First-principles data

Within LDA, Na2Ti2Sb2O [I4/mmm] is found to have a net magnetic moment of 0.00 μB per formula unit.
orthorhombic AuTh5SiAs3 [Imm2, orthorhombic] was studied in r2SCAN+rVV10, where its net magnetic moment equals 0.00 μB per formula unit.